With PBEsol+DMFT, we obtain for Mn3Pd in P-4m2 a largest lasting moment of a d shell in the paramagnet of 3.309 μB and a largest instantaneous moment of a d shell of 3.522 μB.
Calculations on Ir5Nb4Ti in P4/mmm with DFT (r2SCAN) yield a field gradient Vzz (Ti) of 0.56 ×10²¹ V/m², a field gradient's asymmetry (Ti) of 0.00, a quadrupole coupling size (Ti) of 3.32 MHz and a highest NQR line (Ti) of 0.711 MHz.